Simulation summary

formula  space group  method  mixing energy relative to CdS and CdSe in the F-43m structure [meV/atom]
Cd₂SSe  #115  Stillinger-Weber (force field)  5.056